First-principles data

GGA-PBEsol run on rhombohedral InGaP₂ [R3̄m] finished: unit cell volume (hexagonal axes, 24 atoms) = 547.6 Å³